DFT results

| Formula | Space group | Case | observed | Method | Remark | Result |
|---|---|---|---|---|---|---|
| CaIrBr6 | C2/m, monoclinic | - | - | r2SCAN+rVV10 | - | effective mass of holes at 5° to the a-axis 3.6 m₀; mh* (∥ b) 3.7 m₀; hole effective mass at 5° from the c* axis 7.8 m₀ |
| Na3Sb3O6(AsO4)2 | P21/c, monoclinic | - | - | r2SCAN shifted to the HSE06 gap | - | refractive index n (λ → ∞) 1.77; high-frequency dielectric constant 3.12; refractive index at a wavelength of 589 nm 1.80; optical birefringence (λ → ∞) 0.032; Δn at 589 nm 0.033; Abbe value 38 |
| BaAl2O(BO3)2(0001) slab | R32, rhombohedral | terminated by a half-occupied layer of Ba, with O3B beneath | - | r2SCAN | - | outward displacement of the outermost Ba atoms relative to the slab centre -0.71 Å |
| C6H12Cl2MnN4O2 | P21/c, monoclinic | - | - | r2SCAN+rVV10 | - | G-modulus 5.5 GPa; Young's modulus E 14.8 GPa; Poisson's ratio 0.35; ρ 1.74 g/cm^3; K 15.5 GPa; Ranganathan–Ostoja-Starzewski anisotropy index 1.6 |
| tetragonal perovskite BaTiO3 | - | +1.2% strain applied along the [110] axis | unstrained BaTiO3 (tetragonal, P4mm): band gap 3.2 eV | HSE06 | - | theoretical Eg 3.1 eV |
| InGaO3 (0001) (P63/mmc)/K3Sb (0001) (P63/mmc) | - | - | - | r2SCAN+rVV10 with HSE06 band edges | - | barrier height for holes going from InGaO3 to K3Sb -3.44 eV; barrier height for electrons going from K3Sb to InGaO3 -1.01 eV |
| Li4UO5 | I4/m, tetragonal | F(O), Wyckoff site 8h, x = 0.09, y = 0.71, z = 0, growth conditions giving the lowest defect formation energy | - | r2SCAN with HSE06 band edges | - | energy of formation for net charge +1 with the electron chemical potential at the VBM -2.05 eV; energy of formation for net charge 0 with the electron chemical potential at the VBM 0.49 eV |
| In2Te2Se | Cc, monoclinic | - | - | r2SCAN+rVV10 | - | convex hull distance ΔE_hull 11 meV atom⁻¹; E_coh per atom 3.09 eV per atom; ρ 5.52 g/cm^3; formation energy with SOC -0.490 eV per atom |
| C6H18Cl2MnN18O4 | P3, trigonal | - | - | r2SCAN+rVV10 | - | dE_g/dP -102 meV/GPa; theoretical bandgap volume deformation potential αV 2.28 eV; theoretical hydrostatic deformation potential of the lowest direct gap (dE/d ln V) 2.25 eV; volume dependence of the magnetic moment, ∂ln m/∂ln V 0.00; K 22.3 GPa |
| CaIn2S4 | Cccm | - | - | r2SCAN | without LO-TO splitting | highest Γ-point phonon frequency 376 1/cm |
| amorphous 52Ta2O5-26Ga2O3-22Bi2O3 (mol%) | - | - | - | r2SCAN+rVV10 | a learned potential made the glass | mean Born effective charge of bismuth 4.10 e; mean Born effective charge of gallium 3.18 e; mean Born effective charge of oxygen -2.41 e; mean Born effective charge of tantalum 5.94 e |
| ZrCoZn11 | C2/m, monoclinic | - | - | r2SCAN | - | average Bader volume of Zr 16.1 Å3; average Bader volume of Co 13.1 Å3; average Bader volume of Zn 14.2 Å3 |
| Sr2ScIrO6 | C2/m, monoclinic | - | - | r2SCAN | - | formation energy -2.6 eV per atom |
| ZnGa2Te3S | P1, triclinic | - | - | r2SCAN + spin-orbit coupling | - | thermoelectric power of the undoped crystal at 900 K with density-of-states scattering -660 μV K⁻¹ |
| RbAgPS3 | C2/m, monoclinic | - | - | r2SCAN+rVV10 | - | dNN(P–S) 1.99 Å; dNN(Ag–S) 2.36 Å; dNN(Rb–S) 3.39 Å |
| Ta2ZrWC2 | P3m1 | - | - | rSCAN | - | formation energy -0.6 eV per atom |